First-principles data

compound & space group & functional & result \\
\hline
barium trisulfide & P2_12_12 & r2SCAN+rVV10 & average phonon frequency of the Ba atoms 79 cm-1; average phonon frequency of the S atoms 216 cm-1 \\
Mn2P2O7 & P21/c & r2SCAN+U & average phonon frequency of the Mn atoms 185 cm-1; average phonon frequency of the P atoms 643 cm-1; average phonon frequency of the O atoms 509 cm-1 \\
Na3GdC3O9 & Ama2 & r²SCAN & average phonon frequency of the Na atoms 186 cm-1; average phonon frequency of the Gd atoms 137 cm-1; average phonon frequency of the C atoms 1010 cm-1; average phonon frequency of the O atoms 499 cm-1 \\
yttrium scandium selenide YScSe3 & Pnma & r²SCAN & average phonon frequency of the Y atoms 123 cm-1; average phonon frequency of the Sc atoms 205 cm-1; average phonon frequency of the Se atoms 138 cm-1 \\
strontium hafnium sulfide Sr2HfS4 & Pbam & r2SCAN+rVV10 & average phonon frequency of the Sr atoms 125 cm-1; average phonon frequency of the Hf atoms 101 cm-1; average phonon frequency of the S atoms 234 cm-1 \\
tetragonal copper manganese arsenide & P4/nmm & r²SCAN & average phonon frequency of the Mn atoms 140 cm-1; average phonon frequency of the Cu atoms 122 cm-1; average phonon frequency of the As atoms 161 cm-1 \\
yttrium ruthenium oxide Y3RuO7 & C222_1 & r²SCAN & average phonon frequency of the Y atoms 180 cm-1; average phonon frequency of the Ru atoms 262 cm-1; average phonon frequency of the O atoms 417 cm-1 \\
zinc nickel vanadium oxide Zn2NiV3O8 & C2 & r2SCAN+U & average phonon frequency of the Zn atoms 188 cm-1; average phonon frequency of the Ni atoms 227 cm-1; average phonon frequency of the V atoms 284 cm-1; average phonon frequency of the O atoms 457 cm-1 \\
FeBiSbO6 & P-3 & r2SCAN+U & average phonon frequency of the Bi atoms 116 cm-1; average phonon frequency of the Fe atoms 253 cm-1; average phonon frequency of the Sb atoms 230 cm-1; average phonon frequency of the O atoms 425 cm-1 \\
thallium dysprosium sulfide TlDyS2 & R-3m & r2SCAN+rVV10 & average phonon frequency of the Tl atoms 44 cm-1; average phonon frequency of the Dy atoms 107 cm-1; average phonon frequency of the S atoms 217 cm-1 \\
denningite-type MnCuTe4O10 & - & r2SCAN+U & average phonon frequency of the Cu atoms 189 cm-1; average phonon frequency of the Mn atoms 180 cm-1; average phonon frequency of the Te atoms 181 cm-1; average phonon frequency of the O atoms 424 cm-1 \\
Ni-Pt compound NiPt3 & P4/mmm & r²SCAN & average phonon frequency of the Ni atoms 200 cm-1; average phonon frequency of the Pt atoms 119 cm-1 \\
NbFeSb & F-43m & r²SCAN & average phonon frequency of the Nb atoms 192 cm-1; average phonon frequency of the Fe atoms 255 cm-1; average phonon frequency of the Sb atoms 168 cm-1 \\
disilver chromate & Fd-3m & r²SCAN & average phonon frequency of the Ag atoms 83 cm-1; average phonon frequency of the Cr atoms 425 cm-1; average phonon frequency of the O atoms 394 cm-1 \\
Na3Bi & Fm-3m & r2SCAN+rVV10 & average phonon frequency of the Na atoms 131 cm-1; average phonon frequency of the Bi atoms 55 cm-1 \\
copper magnesium tin telluride Cu2MgSnTe4 & I-42m & r2SCAN+rVV10 & average phonon frequency of the Cu atoms 122 cm-1; average phonon frequency of the Mg atoms 228 cm-1; average phonon frequency of the Sn atoms 129 cm-1; average phonon frequency of the Te atoms 110 cm-1 \\